First-principles data

Task: estimate the DFT-r2SCAN result for In$_{2}$ZrN$_{2}$ [P$\bar{3}$m1, trigonal].
Answer: unit cell volume 87.80 Å³, number of formula units Z 1 and volume per atom 17.56 Å³